{"formula": "K6NpB48", "sg": "Pm-3m", "xc": "r²SCAN", "remark": "the magnetic order is undecided", "magnetic moment [μB per formula unit]": 3.40}
{"formula": "Sm2O2S", "sg": "P-3m1", "xc": "mTASK", "remark": "other calculations of this phase find no net moment", "magnetic moment [μB per formula unit]": 10.0}
{"formula": "barium fluorotitanate (BaTiF6)", "sg": "R-3m", "xc": "r²SCAN", "magnetic moment [μB per formula unit]": 0.00}
{"formula": "MnZn5", "sg": "Cmmm", "xc": "PBEsol", "remark": "other calculations of this phase find no net moment", "magnetic moment [μB per formula unit]": 2.50}